First-principles data

When AgPd14V in #123 is calculated with r2SCAN, the magnetic moment is 0.0 μB per atom.

When IrCo3Hf2 in #166 is calculated with r2SCAN, the Hf quadrupolar asymmetry parameter ηQ is 0.00, the electric field gradient Vzz at Co is 4.85 ×10²¹ V/m² and the Co quadrupolar asymmetry parameter ηQ is 0.54.